{"formula": "CuInTe2 (001)/InGaSb2 (001) [zincblende (100)] heterostructure, coincidence cell 3", "xc": "r²SCAN+rVV10 with HSE06 band edges", "remark": "not checked against measurements", "valence band offset (CuInTe2 relative to InGaSb2) [eV]": -0.12, "conduction band offset (CuInTe2 relative to InGaSb2) [eV]": 0.60}